Mg2BiI in P-3m1 was studied in r2SCAN+rVV10, where its net moment per formula unit equals 0.00 μB.
Cs2PbCuCl6 in Fm-3m, no. 225 was studied in r2SCAN+rVV10, where its net moment per formula unit equals 0.00 μB.
KBaVSe4 in P21/m was studied in DFT-PBE, where its net moment per formula unit equals 0.00 μB.
Within DFT-r2SCAN, Hf5Ti in Imm2, no. 44 is found to have a net moment per formula unit of 0.20 μB.
Within r2SCAN+rVV10, diopside (CaMgSi2O6) in C2/c, no. 15 is found to have a net moment per formula unit of 0.00 μB.
Within DFT-r2SCAN, Rb2AmTa2O7 in I4/mmm, no. 139 is found to have a net moment per formula unit of 0.00 μB.
Nb2Fe5SiB2 in P4/mbm was studied in DFT-r2SCAN, where its net moment per formula unit equals 0.00 μB.
Within DFT-r2SCAN, full-Heusler ScAu2Al is found to have a net moment per formula unit of 0.00 μB.
Within DFT-r2SCAN, Sc5SbTe4 in R-3m, no. 166 is found to have a net moment per formula unit of 0.00 μB.
Co2ScO6 in P-31m, no. 162 was studied in DFT-PBEsol (remark: another spin order may be lower), where its net moment per formula unit equals 2.99 μB.
Within DFT-r2SCAN, HeBa3C6 in R-3m, no. 166 is found to have a net moment per formula unit of 0.00 μB.
filled skutterudite CeOs4P12 was studied in B3LYP (remark: in its own antiferromagnetic order), where its net moment per formula unit equals 0.00 μB.
Nb3Cr2In in P63/mmc was studied in DFT-r2SCAN, where its net moment per formula unit equals 0.00 μB.
Within r2SCAN+rVV10, Pb6MgGe7O21 in R-3 is found to have a net moment per formula unit of 0.00 μB.
RbHg(NO3)Cl2 in P63/mmc, no. 194 was studied in r2SCAN+rVV10, where its net moment per formula unit equals 0.00 μB.
Cu6Ge5O14(SO4) in P1, no. 1 was studied in r2SCAN+U, where its net moment per formula unit equals 0.00 μB.
Y2O2(O2) in P21/c, no. 14 was studied in DFT-r2SCAN, where its net moment per formula unit equals 0.00 μB.
BiCdO3 in R3 was studied in vdW-DF3-opt2, where its net moment per formula unit equals 0.00 μB.
NdFeO3 in Pnma was studied in r2SCAN+U (remark: 4f moments left out), where its net moment per formula unit equals 0.00 μB.
Within r2SCAN+rVV10, RaTa2Se4 in Pbcm, no. 57 is found to have a net moment per formula unit of 0.00 μB.
Within DFT-PBE, L12 Pd3Pt is found to have a net moment per formula unit of 0.00 μB.
AgSb3P12 in Pnma, no. 62 was studied in DFT-r2SCAN, where its net moment per formula unit equals 0.00 μB.
Within r2SCAN+rVV10, Na2NbI6 in R-3, no. 148 is found to have a net moment per formula unit of 1.00 μB.
Within DFT-r2SCAN, In3Hf4O12 in R3, no. 146 is found to have a net moment per formula unit of 0.00 μB.